{"formula": "V2AlGaO6", "sg": "#146", "xc": "r2SCAN", "magnetic moment [μB per formula unit]": 4.0}
{"formula": "RbAu2Br6Cl", "sg": "#9", "xc": "r2SCAN+rVV10", "magnetic moment [μB per formula unit]": 0.00}
{"formula": "ZnMnWBr7", "sg": "#5", "xc": "r2SCAN+U+rVV10", "magnetic moment [μB per formula unit]": 0.00}
{"formula": "Fr2MgH4", "sg": "#12", "xc": "r2SCAN+rVV10", "magnetic moment [μB per formula unit]": 0.00}
{"formula": "Gd2Cu10P7", "sg": "#166", "xc": "r2SCAN", "remark": "the magnetic order is undecided", "magnetic moment [μB per formula unit]": 0.00}
{"formula": "Sc4AuGa3", "sg": "Pmm2", "xc": "r2SCAN", "magnetic moment [μB per formula unit]": 0.34}
{"formula": "Fe2Pt3Ni3", "sg": "#99", "xc": "PBE", "remark": "another spin order may be lower", "magnetic moment [μB per formula unit]": 9.35}
{"formula": "MoBr3", "sg": "#193", "xc": "r2SCAN+rVV10", "magnetic moment [μB per formula unit]": 0.00}
{"formula": "benitoite-type KZnP3O9", "xc": "r2SCAN0", "magnetic moment [μB per formula unit]": 0.00}
{"formula": "Rb2NaCrCl6", "sg": "#225", "xc": "r2SCAN+U", "magnetic moment [μB per formula unit]": 0.00}
{"formula": "Ba2SnTe3", "sg": "#62", "xc": "r2SCAN+rVV10", "magnetic moment [μB per formula unit]": 0.00}
{"formula": "Cr7Ge", "sg": "#129", "xc": "r2SCAN", "magnetic moment [μB per formula unit]": 2.0}
{"formula": "CaYPt2", "sg": "#63", "xc": "revTPSS", "magnetic moment [μB per formula unit]": 0.00}
{"formula": "simmonsite Na2LiAlF6", "xc": "r2SCAN+rVV10", "magnetic moment [μB per formula unit]": 0.00}
{"formula": "MnCu3In4", "sg": "I4/mmm", "xc": "PBEsol", "remark": "another spin order may be lower", "magnetic moment [μB per formula unit]": 2.60}
{"formula": "MnHgTe2", "sg": "#160", "xc": "LDA", "remark": "not the ground state", "magnetic moment [μB per formula unit]": 4.94}
{"formula": "K2TiCl4F", "sg": "#123", "xc": "r2SCAN+U+rVV10", "magnetic moment [μB per formula unit]": 0.00}
{"formula": "KAg3Zn2Cl8", "sg": "#31", "xc": "r2SCAN", "magnetic moment [μB per formula unit]": 0.00}
{"formula": "CdSc2S4", "sg": "Fd-3m", "xc": "HSE06", "magnetic moment [μB per formula unit]": 0.00}
{"formula": "ScTiRuO6", "sg": "#163", "xc": "r2SCAN", "magnetic moment [μB per formula unit]": 0.00}
{"formula": "Tl4LaNp3O12", "sg": "#229", "xc": "r2SCAN", "magnetic moment [μB per formula unit]": 0.00}
{"formula": "L-Mg2NF", "xc": "r2SCAN+D3", "magnetic moment [μB per formula unit]": 0.00}
{"formula": "spinel MgNi2O4", "xc": "r2SCAN+rVV10", "magnetic moment [μB per formula unit]": 2.00}
{"formula": "MnPSe3", "sg": "#148", "xc": "r2SCAN+rVV10", "magnetic moment [μB per formula unit]": 0.00}
{"formula": "LaAg7Al6O14", "sg": "#148", "xc": "r2SCAN", "magnetic moment [μB per formula unit]": 0.00}
{"formula": "Nd3Cu4Ge4", "sg": "#71", "xc": "r2SCAN", "remark": "4f moments left out", "magnetic moment [μB per formula unit]": 0.00}
{"formula": "Ca2CuF6", "sg": "#64", "xc": "r2SCAN", "magnetic moment [μB per formula unit]": 1.00}
{"formula": "MgNi2Pb", "sg": "Fm-3m", "xc": "r2SCAN", "magnetic moment [μB per formula unit]": 0.00}
{"formula": "Lu3Ni8Al", "sg": "#194", "xc": "PBE", "magnetic moment [μB per formula unit]": 0.00}
{"formula": "Bi3MnO7", "sg": "#6", "xc": "r2SCAN+U", "magnetic moment [μB per formula unit]": 0.00}
{"formula": "Mg3Zn3Y4Mn2", "sg": "#139", "xc": "AM05", "remark": "another spin order may be lower", "magnetic moment [μB per formula unit]": 6.67}
{"formula": "MgGd2PtO6", "sg": "#14", "xc": "PBE+U", "remark": "other calculations of this phase find no net moment", "magnetic moment [μB per formula unit]": 14.0}